Crystal, Symmetry, Theory, Enthalpy of mixing ΔH_mix from the F-43m end members NaCdAs and NaCdP [meV per atom]
Na2Cd2AsP, P-4m2, DFT-LDA, 2.989